DFT results

[SevenNet-l3i5+D3(BJ) (machine-learned potential)] LiAsO3 (No. 167) (remark: without LO-TO splitting): highest zone-center phonon = 862 cm-1
[PET-OMAD-S (machine-learned potential)] AgCuAl2 (No. 10) (remark: without LO-TO splitting): highest zone-center phonon = 365 cm-1
[DFT-r2SCAN] rhombohedral PbZrO3 (No. 160) (remark: without LO-TO splitting): highest zone-center phonon = 559 cm-1
[DFT-r2SCAN] Be2VO3F3 (No. 5) (remark: without LO-TO splitting): highest zone-center phonon = 1081 cm-1
[DFT-PBEsol] half-Heusler MgCuSb (remark: without LO-TO splitting): highest zone-center phonon = 217 cm-1
[DFT-PBEsol] ScAl2GaN4 (No. 166) (remark: without LO-TO splitting): highest zone-center phonon = 757 cm-1
[DFT-r2SCAN] Na2Li(NO3)3 (No. 9) (remark: without LO-TO splitting): highest zone-center phonon = 1451 cm-1
[DFT-PBEsol] NaSbF6 (Fm-3m), at 5 GPa (remark: without LO-TO splitting): highest zone-center phonon = 707 cm-1